Computed values

barium hafnium sulfide (BaHfS3) (#140)
functional: GGA-PBE
conventional cell volume: 493.9 Å³
number of formula units Z: 4
volume per atom: 24.69 Å³

As1 Au1 Na2 (#63)
functional: r²SCAN+rVV10
conventional cell volume (16 atoms): 351.5 Å³